* perovskite holmium chromite (HoCrO3): r2SCAN+U CV at 50 K 13.0 J/(mol K), CV at 100 K 34.5 J/(mol K), CV at 200 K 73.0 J/(mol K), CV at 298 K 94.5 J/(mol K), CV at 600 K 115.5 J/(mol K), CV at 1000 K 121.0 J/(mol K)
* tetragonal Cu2Te2O5Br2 [P-4, no. 81]: r²SCAN CV at 50 K 73 J/(mol K), CV at 100 K 132 J/(mol K), CV at 200 K 196 J/(mol K), CV at 298 K 228 J/(mol K), CV at 600 K 260 J/(mol K), CV at 1000 K 268 J/(mol K)
* NaIO3 [Pnma]: r²SCAN CV at 50 K 24.5 J/(mol K), CV at 100 K 54.0 J/(mol K), CV at 200 K 84.5 J/(mol K), CV at 298 K 99.5 J/(mol K), CV at 600 K 116.0 J/(mol K), CV at 1000 K 121.5 J/(mol K); vs observed: heat capacity = 92.1 J/(mol K) (298 K)
* Na3CoO2 [P42/mnm]: r²SCAN CV at 50 K 30.6 J/(mol K), CV at 100 K 73.8 J/(mol K), CV at 200 K 114.0 J/(mol K), CV at 298 K 129.0 J/(mol K), CV at 600 K 143.4 J/(mol K), CV at 1000 K 147.6 J/(mol K)
* Ba4Ta2WO12 [R3m]: r²SCAN CV at 50 K 91 J/(mol K), CV at 100 K 198 J/(mol K), CV at 200 K 319 J/(mol K), CV at 298 K 380 J/(mol K), CV at 600 K 445 J/(mol K), CV at 1000 K 462 J/(mol K)
* rhombohedral AlGa3O6 [R-3, no. 148]: r²SCAN CV at 50 K 13 J/(mol K), CV at 100 K 52 J/(mol K), CV at 200 K 131 J/(mol K), CV at 298 K 178 J/(mol K), CV at 600 K 227 J/(mol K), CV at 1000 K 241 J/(mol K)
* trigonal Ba3Ge6O12N2 [P-3, no. 147]: r²SCAN CV at 50 K 104 J/(mol K), CV at 100 K 218 J/(mol K), CV at 200 K 352 J/(mol K), CV at 298 K 428 J/(mol K), CV at 600 K 522 J/(mol K), CV at 1000 K 554 J/(mol K)
* orthorhombic Mn3Ba4O10 [Cmce, no. 64]: r2SCAN+U CV at 50 K 68 J/(mol K), CV at 100 K 155 J/(mol K), CV at 200 K 275 J/(mol K), CV at 298 K 338 J/(mol K), CV at 600 K 398 J/(mol K), CV at 1000 K 415 J/(mol K)
* α-MgH2 [P42/mnm]: r²SCAN CV at 50 K 3.3 J/(mol K), CV at 100 K 12.0 J/(mol K), CV at 200 K 24.3 J/(mol K), CV at 298 K 34.2 J/(mol K), CV at 600 K 55.2 J/(mol K), CV at 1000 K 66.0 J/(mol K); vs observed: heat capacity = 35.4 J/(mol K) (single crystal, 298 K)
* HgNO2 [P21/c]: r2SCAN+rVV10 CV at 50 K 1.01 k_B per atom, CV at 100 K 1.58 k_B per atom, CV at 200 K 2.02 k_B per atom, CV at 298 K 2.23 k_B per atom, CV at 600 K 2.62 k_B per atom, CV at 1000 K 2.84 k_B per atom
* monoclinic TiSmO3Cl [C2/m, no. 12]: r²SCAN CV at 50 K 23.4 J/(mol K), CV at 100 K 57.6 J/(mol K), CV at 200 K 99.6 J/(mol K), CV at 298 K 120.0 J/(mol K), CV at 600 K 140.4 J/(mol K), CV at 1000 K 146.4 J/(mol K)
* orthorhombic Ba3SeS2 [Immm, no. 71]: r2SCAN+rVV10 CV at 50 K 66.6 J/(mol K), CV at 100 K 115.2 J/(mol K), CV at 200 K 139.2 J/(mol K), CV at 298 K 144.6 J/(mol K), CV at 600 K 148.2 J/(mol K), CV at 1000 K 149.4 J/(mol K)
* trigonal dysprosium oxysulfide (Dy2O2S) [P-3m1, no. 164]: r²SCAN CV at 50 K 20.5 J/(mol K), CV at 100 K 52.0 J/(mol K), CV at 200 K 89.0 J/(mol K), CV at 298 K 105.5 J/(mol K), CV at 600 K 119.0 J/(mol K), CV at 1000 K 122.5 J/(mol K)
* rhombohedral Ir2Ba3O9 [R-3c, no. 167]: r²SCAN CV at 50 K 74 J/(mol K), CV at 100 K 146 J/(mol K), CV at 200 K 234 J/(mol K), CV at 298 K 280 J/(mol K), CV at 600 K 328 J/(mol K), CV at 1000 K 342 J/(mol K)
* orthorhombic HfCuYS4 [Imma, no. 74]: r²SCAN CV at 50 K 44.1 J/(mol K), CV at 100 K 95.9 J/(mol K), CV at 200 K 144.9 J/(mol K), CV at 298 K 160.3 J/(mol K), CV at 600 K 170.8 J/(mol K), CV at 1000 K 172.9 J/(mol K)
* rhombohedral CaFe2Sb2P6O24 [R-3, no. 148]: r2SCAN+U CV at 50 K 77 J/(mol K), CV at 100 K 217 J/(mol K), CV at 200 K 434 J/(mol K), CV at 298 K 564 J/(mol K), CV at 600 K 749 J/(mol K), CV at 1000 K 822 J/(mol K)
* rhombohedral calcium uranate (CaUO4): r²SCAN CV at 50 K 15.0 J/(mol K), CV at 100 K 46.8 J/(mol K), CV at 200 K 94.2 J/(mol K), CV at 298 K 117.6 J/(mol K), CV at 600 K 139.8 J/(mol K), CV at 1000 K 145.8 J/(mol K); vs observed: heat capacity = 31.178 cal/(mol K) (α, 298 K)
* monoclinic La2PN [P2/c, no. 13]: r²SCAN CV at 50 K 26.8 J/(mol K), CV at 100 K 56.4 J/(mol K), CV at 200 K 82.4 J/(mol K), CV at 298 K 91.2 J/(mol K), CV at 600 K 97.6 J/(mol K), CV at 1000 K 98.8 J/(mol K)
* orthorhombic NiMg3O4 [Cmmm, no. 65]: r2SCAN+U CV at 50 K 5.6 J/(mol K), CV at 100 K 37.6 J/(mol K), CV at 200 K 111.2 J/(mol K), CV at 298 K 149.6 J/(mol K), CV at 600 K 184.8 J/(mol K), CV at 1000 K 194.4 J/(mol K)
* monoclinic calcium peroxide (CaO2) [C2/c, no. 15]: r²SCAN CV at 50 K 5.1 J/(mol K), CV at 100 K 23.7 J/(mol K), CV at 200 K 48.9 J/(mol K), CV at 298 K 59.4 J/(mol K), CV at 600 K 69.9 J/(mol K), CV at 1000 K 72.9 J/(mol K)
* orthorhombic Pd2CsF5 [Imma, no. 74]: r²SCAN CV at 50 K 57.6 J/(mol K), CV at 100 K 105.6 J/(mol K), CV at 200 K 155.2 J/(mol K), CV at 298 K 176.0 J/(mol K), CV at 600 K 192.8 J/(mol K), CV at 1000 K 196.8 J/(mol K)
* La2SiO4Se [Pbcm]: r²SCAN CV at 50 K 37.6 J/(mol K), CV at 100 K 80.0 J/(mol K), CV at 200 K 128.0 J/(mol K), CV at 298 K 152.8 J/(mol K), CV at 600 K 183.2 J/(mol K), CV at 1000 K 192.8 J/(mol K)
* CaZnTi2O6 [C2/c]: r²SCAN CV at 50 K 28 J/(mol K), CV at 100 K 78 J/(mol K), CV at 200 K 150 J/(mol K), CV at 298 K 188 J/(mol K), CV at 600 K 230 J/(mol K), CV at 1000 K 242 J/(mol K)
* monoclinic Cs2SiSe4 [C2/m, no. 12]: r2SCAN+rVV10 CV at 50 K 91.0 J/(mol K), CV at 100 K 127.4 J/(mol K), CV at 200 K 154.0 J/(mol K), CV at 298 K 163.8 J/(mol K), CV at 600 K 171.5 J/(mol K), CV at 1000 K 173.6 J/(mol K)
* rhombohedral Ru2Ba3O9 [R-3c, no. 167]: r²SCAN CV at 50 K 74 J/(mol K), CV at 100 K 151 J/(mol K), CV at 200 K 242 J/(mol K), CV at 298 K 287 J/(mol K), CV at 600 K 330 J/(mol K), CV at 1000 K 342 J/(mol K)
* trigonal CaRe3(OH)3S4·3H2O [P-3, no. 147]: r2SCAN+rVV10 CV at 50 K 55 J/(mol K), CV at 100 K 147 J/(mol K), CV at 200 K 283 J/(mol K), CV at 298 K 354 J/(mol K), CV at 600 K 442 J/(mol K), CV at 1000 K 488 J/(mol K)
* hexagonal GaCa3Na3P4 [P6_3mc, no. 186]: r²SCAN CV at 50 K 65 J/(mol K), CV at 100 K 160 J/(mol K), CV at 200 K 233 J/(mol K), CV at 298 K 254 J/(mol K), CV at 600 K 270 J/(mol K), CV at 1000 K 273 J/(mol K)
* orthorhombic gallium dichloride (GaCl2) [Pnna, no. 52]: r2SCAN+rVV10 CV at 50 K 1.41 k_B per atom, CV at 100 K 2.09 k_B per atom, CV at 200 K 2.63 k_B per atom, CV at 298 K 2.81 k_B per atom, CV at 600 K 2.95 k_B per atom, CV at 1000 K 2.98 k_B per atom
* Rb3Mo2Cl9 [P63/mmc]: r2SCAN+U+rVV10 CV at 50 K 147 J/(mol K), CV at 100 K 241 J/(mol K), CV at 200 K 309 J/(mol K), CV at 298 K 329 J/(mol K), CV at 600 K 344 J/(mol K), CV at 1000 K 347 J/(mol K)
* orthorhombic Cu3AsSe2S2 [Fmm2, no. 42]: r²SCAN CV at 50 K 64.0 J/(mol K), CV at 100 K 125.6 J/(mol K), CV at 200 K 173.6 J/(mol K), CV at 298 K 187.2 J/(mol K), CV at 600 K 196.0 J/(mol K), CV at 1000 K 198.4 J/(mol K)
* tetragonal Fe2SeS [P4mm, no. 99]: r2SCAN+rVV10 CV at 50 K 23.6 J/(mol K), CV at 100 K 53.6 J/(mol K), CV at 200 K 82.0 J/(mol K), CV at 298 K 91.2 J/(mol K), CV at 600 K 97.6 J/(mol K), CV at 1000 K 98.8 J/(mol K)
* Ni16Ta6Si7 G phase: r²SCAN CV at 50 K 116 J/(mol K), CV at 100 K 342 J/(mol K), CV at 200 K 566 J/(mol K), CV at 298 K 641 J/(mol K), CV at 600 K 702 J/(mol K), CV at 1000 K 716 J/(mol K)